Calculated properties

At the GGA-PBEsol level, In2PAs (P3m1) shows a volume of the conventional unit cell (4 atoms) of 107.1 Å³.
At the r²SCAN level, Al5Sc6Zn (Cmmm) shows a volume of the conventional unit cell of 457.6 Å³, a number of formula units Z of 2 and a volume per atom of 19.07 Å³.